DFT results

| Compound | Functional | Remark | Real part of the refractive index at 1550 nm |
|---|---|---|---|
| amorphous Sb36Ge28S19Te17 | r²SCAN with HSE06's shift | a learned potential made the glass | 4.830 |
| amorphous As50P8Se42 | r²SCAN with HSE06's shift | a learned potential made the glass | 3.161 |
| non-crystalline Ge32Te50S18 (at.%) | r²SCAN with HSE06's shift | a learned potential made the glass | 3.770 |
| non-crystalline Ge17Si16Sb22Te45 (at.%) | r²SCAN with HSE06's shift | a learned potential made the glass | 4.344 |
| non-crystalline As11Sb50Se39 (at.%) | r²SCAN with HSE06's shift | a learned potential made the glass | 4.504 |
| non-crystalline Ge34As30Te36 (at.%) | r²SCAN with HSE06's shift | a learned potential made the glass | 4.349 |
| amorphous Ge38Te32Se30 | r²SCAN with HSE06's shift | a learned potential made the glass | 3.537 |
| non-crystalline As19Te8S73 (at.%) | r²SCAN with HSE06's shift | a learned potential made the glass | 2.452 |
| non-crystalline Ge22Te28Se25S25 (at.%) | r²SCAN with HSE06's shift | a learned potential made the glass | 2.724 |